{"formula": "tetragonal KAg2AsO4", "sg": "I-42m, no. 121", "xc": "G0W0 from r2SCAN", "complexity factor of the electrons by G0W0": 0.9, "electron mass by G0W0, in the lightest direction [mₑ]": 0.29, "electron mass by G0W0, in the heaviest direction [mₑ]": 0.36, "assured complexity factor of the electrons by G0W0": 0.9, "assured density-of-states mass of the electrons by G0W0 [mₑ]": 0.30}